Simulation summary

Calculations on Mo6PbS8 (#148) with r2SCAN meta-GGA yield a unit-cell volume (hexagonal axes) of 867.1 Å³ and a number of formula units Z of 3. With PET-OMat-S (machine-learned potential), we obtain for TlZr (#129) a volume of the conventional unit cell of 97.03 Å³ and a number of atoms in the cell of 4.